Computed values

NaYO2 in I41/amd by r²SCAN → unit cell volume 215.8 Å³, number of atoms in the cell 16
Al2C in R-3m, rhombohedral by r²SCAN → unit cell volume (hexagonal axes, Z = 3) 119.1 Å³
Sr3Ni6As2P4 in Immm, orthorhombic by r²SCAN → unit cell volume 519.0 Å³, number of atoms in the cell 30
BaCaSbBr in R-3m, rhombohedral by LDA → unit cell volume (hexagonal axes, 24 atoms) 849.1 Å³
AgI3 in R-3m, rhombohedral by vdW-DF-cx (remark: doubtful: it relaxed to a cell whose proportions differ from the given one's by over 8%) → unit cell volume (hexagonal axes) 444.0 Å³, number of atoms in the cell 12
SbP5 in Cm by rev-vdW-DF2 → unit cell volume (12 atoms) 241.7 Å³
MnCo in P-3m1, trigonal by MEAM (force field) → unit cell volume (Z = 2) 46.46 Å³
ScPd2Al3 in P6/mmm, hexagonal by r²SCAN → unit cell volume (6 atoms) 99.50 Å³, volume per atom 16.58 Å³
lanthanum lutetium oxide in P-6m2, hexagonal by HSE06 → unit cell volume (Z = 1) 100.0 Å³, volume per atom 20.00 Å³
CaSrSTe in R3m, rhombohedral by r²SCAN → unit cell volume (hexagonal axes) 358.6 Å³, number of formula units Z 3
Mg2CdZn2Se5 in Imm2, orthorhombic by PBEsol → unit cell volume 499.2 Å³, number of formula units Z 2, volume per atom 24.96 Å³
A15 V3Si in Pm-3n by optB88-vdW → unit cell volume (8 atoms) 103.4 Å³, volume per atom 12.93 Å³
Sn2(OH)Cl2F3 in P1 by r²SCAN+rVV10 → unit cell volume (9 atoms) 153.8 Å³
Mo3VTe8 in Pmm2 by vdW-DF2 → unit cell volume 356.2 Å³, number of atoms in the cell 12
YZn4In in Cmmm, orthorhombic by PBEsol → unit cell volume 213.9 Å³, number of formula units Z 2
Ga6P2AsSb3 in Pm, monoclinic by r²SCAN → unit cell volume (12 atoms) 298.0 Å³
W3CrPt8 in Pmmm by r²SCAN → unit cell volume (Z = 1) 180.8 Å³
Nb3MoRu2 in Cmmm, orthorhombic by PBEsol → unit cell volume (Z = 2) 188.5 Å³
Zn2GaCr3Te8 in R-3m by r²SCAN+rVV10 → unit cell volume (hexagonal axes, Z = 3) 1110 Å³
Hf6AlGaN in P3m1 by HISS → unit cell volume (9 atoms) 165.9 Å³, volume per atom 18.44 Å³
α-germanium(II) selenide by optB86b-vdW → unit cell volume 185.9 Å³, number of formula units Z 4
LaAgSeTe in R3m, rhombohedral by PET-OMat-S+D3(BJ) (machine-learned potential) → unit cell volume (hexagonal axes, Z = 3) 330.2 Å³, volume per atom 27.52 Å³
B2SO6 in C2 by HSE06 → unit cell volume 166.0 Å³, number of formula units Z 2
Ba2PI in R-3m, rhombohedral by r²SCAN → unit cell volume (hexagonal axes, 12 atoms) 489.7 Å³, volume per atom 40.81 Å³